Computed values

According to BEEF-vdW, α-cristobalite GeO2 (P41212) has a unit cell volume (12 atoms) of 185.9 Å³.
According to DFT (PBE), Al5Ga3B2As10 (R3m) has a unit cell volume (hexagonal axes) of 1320 Å³ and a number of atoms in the cell of 60.
At the r2SCAN+D3(BJ) level, ZrSnTe4 (P-3m1) shows a unit cell volume (6 atoms) of 191.1 Å³.
At the HSE06 hybrid DFT level, cubic BiInNb6 (Pm-3) shows a unit cell volume of 150.0 Å³ and a number of formula units Z of 1.
At the DFT (PBE) level, trigonal MoN2Ti (P-3m1) shows a unit cell volume (4 atoms) of 39.56 Å³.
At the HSEsol level, monoclinic AlB2BiO6 (C2) shows a unit cell volume of 274.6 Å³ and a number of formula units Z of 2.
At the r2SCAN meta-GGA level, hexagonal BaGa2Ir (P6_3/mmc) shows a unit cell volume (8 atoms) of 189.6 Å³.
At the Stillinger-Weber (force field) level, orthorhombic Cd5SSe2Te2 (Imm2) shows a unit cell volume of 588.9 Å³ and a number of formula units Z of 2.
At the r2SCAN+rVV10 level, tetragonal CuMnRbTe2 (I-4m2) shows a unit cell volume of 280.2 Å³, a number of atoms in the cell of 10 and a volume per atom of 28.02 Å³.
According to r2SCAN meta-GGA, monoclinic ClLuO2Pb (P2_1/m) has a unit cell volume (10 atoms) of 192.7 Å³ and a volume per atom of 19.27 Å³.
According to r2SCAN meta-GGA, monoclinic Au11GaLa (C2/m) has a unit cell volume (26 atoms) of 496.9 Å³.
According to SevenNet-l3i5 (machine-learned potential), rhombohedral AlN5Sc4 (R-3m) has a unit cell volume (hexagonal axes) of 327.0 Å³ and a number of formula units Z of 3.
At the PBE+D3(BJ) level, monoclinic HfPtS4 (P2/m) shows a unit cell volume of 118.5 Å³ and a number of atoms in the cell of 6.
According to r2SCAN+SOC, tetragonal Cu4IrPd3 (P4/mmm) has a unit cell volume (Z = 1) of 105.5 Å³.
At the DFT (PBEsol) level, tetragonal AsBiO6Pb2 (P4/mmm) shows a unit cell volume (Z = 1) of 142.7 Å³.
According to RPBE, stumpflite (PtSb) has a unit cell volume (4 atoms) of 87.15 Å³ and a volume per atom of 21.79 Å³.
According to r2SCAN+rVV10, cubic As2Pt (Pa-3) has a unit cell volume (12 atoms) of 214.9 Å³.
At the DFT (PBEsol) level, InAl2SbAs2 (I-4m2) shows a unit cell volume (12 atoms) of 320.3 Å³.
At the r2SCAN meta-GGA level, tetragonal Ni9WZn2 (P4/mmm) shows a unit cell volume (12 atoms) of 134.3 Å³.
According to r2SCAN meta-GGA, AuCuIn2Pb4 (P3m1) has a unit cell volume (8 atoms) of 216.1 Å³.
According to SevenNet-0 (machine-learned potential), monoclinic AuIn4 (C2/m) has a unit cell volume (Z = 2) of 258.5 Å³ and a volume per atom of 25.85 Å³.
According to EAM (force field), monoclinic Co3CuNi (Cm) has a unit cell volume of 112.2 Å³ and a number of atoms in the cell of 10.
At the r2SCAN meta-GGA level, rhombohedral Ba2N (R-3m) shows a unit cell volume (hexagonal axes) of 319.2 Å³ and a number of formula units Z of 3.
According to DFT (PBEsol), rhombohedral Al2O6SnSr (R32) has a unit cell volume (hexagonal axes) of 313.5 Å³ and a number of atoms in the cell of 30.
At the r2SCAN meta-GGA level, bixbyite In2O3 shows a unit cell volume (Z = 16) of 1055 Å³.
According to r2SCAN meta-GGA, hexagonal InNb3S6 (P6_3/mcm) has a unit cell volume of 399.6 Å³, a number of atoms in the cell of 20 and a volume per atom of 19.98 Å³.
According to HSE06 hybrid DFT, trigonal Cl6GeScTl (P312) has a unit cell volume (9 atoms) of 281.2 Å³.
According to PET-OMat-S (machine-learned potential), MnP-type NiSi has a unit cell volume (Z = 4) of 96.93 Å³.
According to r2SCAN meta-GGA, trigonal Ba3In2O9Pa (P-3m1) has a unit cell volume of 235.7 Å³, a number of formula units Z of 1 and a volume per atom of 15.71 Å³.
At the r2SCAN+D3(BJ) level, orthorhombic BrInS (Pmn2_1) shows a unit cell volume (Z = 2) of 176.2 Å³.
At the r2SCAN+U level, tetragonal Cr2O4Pd (I4_1/amd) shows a unit cell volume of 309.1 Å³ and a number of atoms in the cell of 28.
According to AM05, tetragonal Al4InLa2Zn3 (P-4m2) has a unit cell volume of 202.0 Å³ and a number of formula units Z of 1.